Simulation summary

triclinic Si$_8$BAs (space group P1, #1), compare: mixture by LDA against the same mixture → LDA decomposition energy (compound minus competing-phase mixture) 27 meV/atom
tetragonal LiBO$_2$ (space group I$\bar{4}$2d, #122), compare: mixture by LDA against the same mixture → LDA decomposition energy (compound minus competing-phase mixture) -80 meV/atom
tetragonal TlPb$_2$CmTe$_4$ (space group I4/mmm, #139), compare: mixture by LDA against the same mixture → LDA decomposition energy (compound minus competing-phase mixture) 37 meV/atom
orthorhombic MgAgSb (space group Cmcm, #63), compare: mixture by LDA against the same mixture → LDA decomposition energy (compound minus competing-phase mixture) 30 meV/atom
monoclinic Ti$_3$O$_5$ (space group C2/m, #12), compare: mixture by LDA against the same mixture → LDA decomposition energy (compound minus competing-phase mixture) 0.0 meV/atom
tetragonal MnCuAs, compare: mixture by LDA against the same mixture → LDA decomposition energy (compound minus competing-phase mixture) 134 meV/atom
CaY5As4 (space group P-3m1), compare: mixture by LDA against the same mixture → LDA decomposition energy (compound minus competing-phase mixture) 49 meV/atom
monoclinic LiBPO$_4$F (space group P2$_1$, #4), compare: mixture by LDA against the same mixture → LDA decomposition energy (compound minus competing-phase mixture) 34 meV/atom
LuHg8Ga (space group R-3m), compare: mixture by LDA against the same mixture → LDA decomposition energy (compound minus competing-phase mixture) 58 meV/atom
tetragonal SrIn$_3$ (space group I4/mcm, #140), compare: mixture by LDA against the same mixture → LDA decomposition energy (compound minus competing-phase mixture) 46 meV/atom
orthorhombic UNiSi (space group Pnma, #62), compare: mixture by LDA against the same mixture → LDA decomposition energy (compound minus competing-phase mixture) -15 meV/atom